Computed values

formula, space group, method, result
PaO₂I, "Cmcm, No. 63", r2SCAN+rVV10, mean Bader charge (Pa) 2.89 e; mean Bader charge (O) -1.18 e; mean Bader charge (I) -0.52 e
Pd3Cu3Al2, Pmmm, DFT (r2SCAN), mean Bader charge (Pd) -1.04 e; mean Bader charge (Cu) -0.12 e; mean Bader charge (Al) 1.74 e
Ga₄Zn₅Mg₂, "Immm, No. 71", DFT (r2SCAN), mean Bader charge (Mg) 1.49 e; mean Bader charge (Zn) -0.40 e; mean Bader charge (Ga) -0.25 e
Pt₃B, "P222₁, No. 17", DFT (r2SCAN), mean Bader charge (Pt) -0.17 e; mean Bader charge (B) 0.52 e
Au₃Ca₄Si, "Pmm2, No. 25", DFT (r2SCAN), mean Bader charge (Ca) 1.39 e; mean Bader charge (Au) -1.44 e; mean Bader charge (Si) -1.22 e
NpAgTlS₃, "Cmcm, No. 63", DFT (r2SCAN), mean Bader charge (Tl) 0.66 e; mean Bader charge (Ag) 0.31 e; mean Bader charge (Np) 2.02 e; mean Bader charge (S) -1.00 e
NiCo₃, "Pmmn, No. 59", DFT (r2SCAN), mean Bader charge (Co) 0.07 e; mean Bader charge (Ni) -0.20 e
PdSrP, "I4₁md, No. 109", DFT (r2SCAN), mean Bader charge (Sr) 1.43 e; mean Bader charge (Pd) -0.53 e; mean Bader charge (P) -0.90 e
Cu₅IrSc₆, "Cmmm, No. 65", DFT (r2SCAN), mean Bader charge (Sc) 1.52 e; mean Bader charge (Ir) -2.35 e; mean Bader charge (Cu) -1.35 e
PrRh2Sn4, Pnma, DFT (r2SCAN), mean Bader charge (Pr) 1.42 e; mean Bader charge (Rh) -1.04 e; mean Bader charge (Sn) 0.17 e
FrCaAlF6, Imma, DFT (r2SCAN), mean Bader charge (Fr) 0.95 e; mean Bader charge (Ca) 1.69 e; mean Bader charge (Al) 2.64 e; mean Bader charge (F) -0.88 e
AuYSrSe₂S, "Cmcm, No. 63", DFT (r2SCAN), mean Bader charge (Sr) 1.55 e; mean Bader charge (Y) 1.98 e; mean Bader charge (Au) -0.19 e; mean Bader charge (Se) -1.12 e; mean Bader charge (S) -1.11 e
Ni₃Y₂Ge₂, "C2/m, No. 12", DFT (r2SCAN), mean Bader charge (Y) 1.60 e; mean Bader charge (Ni) -0.56 e; mean Bader charge (Ge) -0.77 e
Sc2VNi9, P4/mmm, DFT (r2SCAN), mean Bader charge (Sc) 1.50 e; mean Bader charge (V) 1.15 e; mean Bader charge (Ni) -0.46 e
Al₄ZnRh, "I4₁/amd, No. 141", DFT (r2SCAN), mean Bader charge (Rh) -4.05 e; mean Bader charge (Zn) -2.19 e; mean Bader charge (Al) 1.56 e
LiVIrGa, F-43m, DFT (r2SCAN), mean Bader charge (Li) 0.83 e; mean Bader charge (V) 1.10 e; mean Bader charge (Ir) -2.04 e; mean Bader charge (Ga) 0.11 e